Within PBE, orthorhombic HoNiSn₄ [Cmmm] is found to have a cell volume V of 564.2 Å³ and a number of formula units Z of 4.
Within PBEsol, cubic Ba₂LaRuS₆ [Fm3̄m] (remark: not the ground state) is found to have a unit cell volume of 1007 Å³, a number of atoms in the cell of 40 and a volume per atom of 25.16 Å³.
MgAgAu [Cmcm] was studied in r2SCAN, where its unit cell volume (Z = 4) equals 208.0 Å³.
Within PBE0, cubic Cr₃Ir [Pm3̄n] is found to have a volume of the conventional unit cell of 114.8 Å³, a number of atoms in the cell of 8 and a volume per atom of 14.35 Å³.
CsAlTe2 [Immm] was studied in HSE06, where its volume of the conventional unit cell equals 703.4 Å³ and its number of atoms in the cell equals 16.
Within r²SCAN+rVV10, cubic Tl₂TeCl₆ [Fm3̄m] is found to have a unit cell volume of 1001 Å³, a number of atoms in the cell of 36 and a volume per atom of 27.80 Å³.
Within MACE-MPA-0 (machine-learned potential), cubic nickel germanide [P2₁3] is found to have a volume of the unit cell of 103.8 Å³ and a number of formula units Z of 4.
Within PBE, trigonal Zn₃Si₂GeN₆ [P31m] is found to have a volume of the conventional unit cell of 133.9 Å³ and a number of atoms in the cell of 12.
Within r2SCAN, CuMg4O5 [I4/mmm] is found to have a conventional cell volume of 185.8 Å³, a number of formula units Z of 2 and a volume per atom of 9.290 Å³.
rutile-type ZrO2 [P42/mnm] was studied in r2SCAN, where its cell volume equals 77.31 Å³, its number of atoms in the cell equals 6 and its volume per atom equals 12.89 Å³.
monoclinic Cs₄PbSF₄ [Cm] was studied in r2SCAN, where its volume of the conventional unit cell (20 atoms) equals 574.8 Å³.
Within r2SCAN, triclinic Ag₂Sn₅Te₇ [P1̄] is found to have a unit cell volume (Z = 1) of 414.1 Å³ and a volume per atom of 29.58 Å³.
Within r2SCAN, WZ indium phosphide is found to have a unit-cell volume of 102.9 Å³ and a number of atoms in the cell of 4.
triclinic Sn₃PbCl₄I₄ [P1] was studied in r²SCAN+rVV10, where its unit cell volume equals 419.0 Å³, its number of formula units Z equals 1 and its volume per atom equals 34.92 Å³.
Rb2KIrBr6 [Fm-3m] was studied in r2SCAN, where its conventional cell volume equals 1372 Å³, its number of atoms in the cell equals 40 and its volume per atom equals 34.31 Å³.
Within B3LYP, cotunnite (PbCl2) [Pnma] is found to have a unit cell volume (Z = 4) of 364.1 Å³.
monoclinic Ta₃NbC₄ [C2/m] was studied in PBEsol, where its volume of the conventional unit cell equals 175.2 Å³, its number of formula units Z equals 2 and its volume per atom equals 10.95 Å³.
tetragonal HfSnO₄ [P4̄m2] was studied in SevenNet-l3i5 (machine-learned potential), where its unit cell volume equals 70.11 Å³ and its number of formula units Z equals 1.
Within rSCAN, hexagonal-diamond germanium is found to have a cell volume V of 91.52 Å³ and a number of atoms in the cell of 4.
cubic Sc₄AuGa₁₂ [Im3̄m] was studied in r2SCAN, where its unit cell volume (Z = 2) equals 589.2 Å³.
Within SevenNet-0 (machine-learned potential), hexagonal Ti₄Ga₃ [P6/mmm] is found to have a cell volume of 115.3 Å³, a number of atoms in the cell of 7 and a volume per atom of 16.47 Å³.
Pd4Au4In [I4/mmm] was studied in r2SCAN, where its unit-cell volume equals 298.1 Å³ and its number of formula units Z equals 2.
orthorhombic Lu₂Ni₂Al [Immm] was studied in r2SCAN, where its cell volume V (10 atoms) equals 174.8 Å³.
zinc-blende titanium carbide [F4̄3m] was studied in r2SCAN, where its cell volume V equals 105.3 Å³ and its number of formula units Z equals 4.